Compound  Space group  System  Method  Computed energy gap [eV]
VHf  Pm3̄m  up-up-down-down antiferromagnetic order  LDA  0.00